Calculated properties

According to r2SCAN, Ca2Au4InAl3 (space group P-4m2) has a colour CIELAB (L*) of 87, a colour CIELAB (a*) of -5, a colour CIELAB (b*) of 3 and a colour CIELAB (C*) of 6.
At the r2SCAN+rVV10 level, Rb2PbCdCl6 (space group Fm-3m) shows an electron density of states mass of 0.88 m_e, an effective density of conduction states at 300 K of 2.1e+19 per cm³, a distance to the next conduction band of 2.21 eV, a hole mass of 0.61 m_e, a hole density of states mass of 1.7 m_e and an effective density of valence states at 300 K of 5.7e+19 per cm³.
According to r2SCAN, Nb3Mo2Rh (space group P4/mmm) has a nearest neighbours (Nb–Mo) of 2.74 Å and a nearest neighbours (Nb–Rh) of 2.79 Å.
According to r2SCAN+rVV10, In5AlCl8 (space group F-43m) has a volume of 33.9 Å³ per atom.
At the r2SCAN+U+rVV10 level, RbMgFe2Br8 (space group P1) shows a field gradient Vzz (Rb) of 0.36 ×10²¹ V/m², a field gradient's asymmetry (Rb) of 0.91, a quadrupole coupling size (Rb) of 1.17 MHz, a highest NQR line (Rb) of 0.659 MHz, a field gradient Vzz (Mg) of 0.27 ×10²¹ V/m² and a field gradient's asymmetry (Mg) of 0.48.
At the MACE-MPA-0 (machine-learned potential) level, Ta3Ir (space group Pm-3n) shows a volume of 17.0 Å³ per atom.
At the r2SCAN+rVV10 shifted to the HSE06 gap level, Sr2ZnP2 (space group Ibam) shows a refractive index at long wavelengths of 2.82, an electronic permittivity of 7.97, a refractive index at 589 nm of 3.27, a birefringence at long wavelengths of 0.139, a birefringence at 589 nm of 0.229 and an onset of direct absorption at 1 per μm of 1.82 eV.
At the r2SCAN level, MgZrCuAg (space group F-43m) shows a plasma frequency of 4.31 eV, a rms Fermi velocity of 5.50 ×10⁵ m/s and a resistivity times mean free path of 15.2 ×10⁻¹⁶ Ω m².
At the r2SCAN level, Th2Rh3IrSi4 (space group P-4m2) shows a nearest neighbours (Rh–Si) of 2.42 Å, a nearest neighbours (Ir–Si) of 2.45 Å and a nearest neighbours (Th–Rh) of 3.17 Å.
At the r2SCAN level, UPdSb2 (space group P4/nmm) shows a largest atomic moment of 2.45 μB, a magnetisation of 0.00 T, a size of the spin polarisation at Fermi level of 0.00 % and a lead of parallel spins over the best other order of -142 meV per magnetic atom.
According to r2SCAN, HfPt3Zn2 (space group P-3m1) has a states at the Fermi level of 0.37 per eV per atom.
According to r2SCAN, Cs3MgH5 (space group I4/mcm) has a theoretical least direct gap of 2.97 eV.
According to r2SCAN, NiPdAl2 (space group P4/mmm) has a wavelength (dip in reflectance) of 560 nm and a reflectance (dip in reflectance) of 29 %.
According to r2SCAN, La2MnZnN (space group P4/mmm) has a mean Bader charge (La) of 1.32 e, a mean Bader charge (Mn) of 0.22 e, a mean Bader charge (Zn) of -1.13 e and a mean Bader charge (N) of -1.74 e.
According to r2SCAN+U, a (010)-oriented ZrVO4 surface (space group P2/c) (terminated by 2 O over Zr, from the bulk band edges) has a surface ionization energy of 6.42 eV.
According to r2SCAN and HSE06, MgPt3(SO4)6 (space group R3) has a largest shear thickness coupling k2 of 1.4 %, a largest clamped film e31f of 0.20 C/m² and a largest harvesting figure of 0.66 GPa.